{"formula": "C4HfNb2W", "sg": "Pmmm", "xc": "GGA-PBEsol", "cell volume V (8 atoms) [Å³]": 88.37}
{"formula": "O4PbTa", "sg": "C2/c", "xc": "r2SCAN+rVV10", "unit-cell volume (48 atoms) [Å³]": 646.6}
{"formula": "Be2SSe2Zn", "sg": "Cmc21", "xc": "r²SCAN", "cell volume V (Z = 4) [Å³]": 429.8, "volume per atom [Å³]": 17.91}
{"formula": "Ga4P3As", "sg": "Amm2", "xc": "GGA-PBE", "unit cell volume [Å³]": 344.6, "number of atoms in the cell": 16, "volume per atom [Å³]": 21.54}
{"formula": "GaZr3N4", "sg": "Pm-3m", "xc": "r²SCAN", "volume of the unit cell [Å³]": 94.72, "number of atoms in the cell": 8}
{"formula": "CuInTi2", "sg": "I4/mmm", "xc": "GGA-PBEsol", "unit cell volume (Z = 4) [Å³]": 257.3}
{"formula": "S2Se4Sn2Ti", "sg": "P3m1", "xc": "PET-OMAD-S+D3(BJ) (machine-learned potential)", "conventional cell volume (9 atoms) [Å³]": 193.9}
{"formula": "In3NP2", "sg": "Pm", "xc": "r²SCAN", "unit cell volume (Z = 2) [Å³]": 262.5, "volume per atom [Å³]": 21.88}
{"formula": "Cl6CrCu2", "sg": "R3", "xc": "rev-vdW-DF2", "conventional cell volume (hexagonal axes) [Å³]": 567.8, "number of formula units Z": 3, "volume per atom [Å³]": 21.03}
{"formula": "O6PdV2Zn", "sg": "C2/m", "xc": "r2SCAN+U", "cell volume (80 atoms) [Å³]": 931.2, "volume per atom [Å³]": 11.64}
{"formula": "Ga2In2P3Sb", "sg": "R3m", "xc": "vdW-DF-C09", "volume of the unit cell (hexagonal axes) [Å³]": 610.6, "number of formula units Z": 3}
{"formula": "CdSSe2Zn2", "sg": "Cc", "xc": "r²SCAN", "unit-cell volume [Å³]": 564.0, "number of formula units Z": 4}
{"formula": "Ag2STe", "sg": "P1", "xc": "r²SCAN", "cell volume (8 atoms) [Å³]": 182.8}
{"formula": "GeSSe", "sg": "P3m1", "xc": "DFT-LDA", "volume of the unit cell (Z = 1) [Å³]": 60.22, "volume per atom [Å³]": 20.07}
{"formula": "Cu3GeSr2", "sg": "Fmmm", "xc": "r²SCAN", "volume of the unit cell [Å³]": 1088, "number of atoms in the cell": 48}
{"formula": "GeO6Si2", "sg": "C2", "xc": "GGA-PBEsol", "unit-cell volume (18 atoms) [Å³]": 235.5}
{"formula": "MoSSe", "sg": "P-3m1", "xc": "r2SCAN+rVV10", "cell volume V [Å³]": 116.1, "number of atoms in the cell": 6}
{"formula": "AgBiSe2", "sg": "P3m1", "xc": "GGA-PBE", "unit cell volume [Å³]": 132.3, "number of formula units Z": 1}
{"formula": "BaF3Li", "sg": "Pm-3m", "xc": "GGA-PBEsol", "unit-cell volume [Å³]": 61.86, "number of formula units Z": 1}
{"formula": "CsF4KRb2", "sg": "Imm2", "xc": "r²SCAN", "unit cell volume [Å³]": 374.1, "number of formula units Z": 2}
{"formula": "Bi2Pb2Po2S3", "sg": "P-3m1", "xc": "r2SCAN+rVV10", "unit-cell volume [Å³]": 270.4, "number of formula units Z": 1}
{"formula": "Hg3O12SrTi4", "sg": "R3", "xc": "r²SCAN", "volume of the conventional unit cell (hexagonal axes, Z = 3) [Å³]": 697.2}
{"formula": "Ca4PS2Cl", "sg": "I4/mmm", "xc": "HSE", "cell volume (Z = 2) [Å³]": 383.7, "volume per atom [Å³]": 23.98}
{"formula": "GeSiO4", "sg": "C2221", "xc": "GGA-PBEsol", "volume of the conventional unit cell [Å³]": 351.4, "number of atoms in the cell": 24, "volume per atom [Å³]": 14.64}
{"formula": "Mn4Rh4BiSb3", "sg": "P-43m", "xc": "HSE", "unit cell volume (12 atoms) [Å³]": 234.2}
{"formula": "CGaNi3", "sg": "Pm-3m", "xc": "HSE", "cell volume V (Z = 1) [Å³]": 52.16}
{"formula": "BPSi2", "sg": "I-42d", "xc": "PBEsol+D3", "conventional cell volume (16 atoms) [Å³]": 239.9}
{"formula": "S2Zr3", "sg": "I4/mmm", "xc": "r2SCAN+rVV10", "unit cell volume (10 atoms) [Å³]": 192.3, "volume per atom [Å³]": 19.23}
{"formula": "Al2O5Si", "sg": "Pbam", "xc": "r²SCAN", "cell volume V (Z = 2) [Å³]": 148.6}
{"formula": "BInSb2", "sg": "R3m", "xc": "DFT-LDA", "volume of the conventional unit cell (hexagonal axes, 12 atoms) [Å³]": 300.3}
{"formula": "FePd2Au", "sg": "P4/mmm", "xc": "GGA-PBEsol", "volume of the conventional unit cell (Z = 1) [Å³]": 58.05, "volume per atom [Å³]": 14.51}
{"formula": "LaPt", "sg": "P63/mmc", "xc": "r²SCAN", "unit cell volume (Z = 2) [Å³]": 106.5, "volume per atom [Å³]": 26.62}